ZrTiC (R3m) by GGA-PBEsol → volume of the conventional unit cell (hexagonal axes, Z = 3) 132.7 Å³, volume per atom 14.74 Å³
La18Ir3CoNi2 (P-1) by r2SCAN meta-GGA → volume of the conventional unit cell 829.7 Å³, number of formula units Z 1
tetragonal Ru3CoNi4 (P4/mmm) by PET-OMat-S (machine-learned potential) → volume of the conventional unit cell (8 atoms) 96.04 Å³
tetragonal Sr3Nb4O12 (P4/mmm) by r2SCAN meta-GGA → volume of the conventional unit cell (Z = 1) 256.1 Å³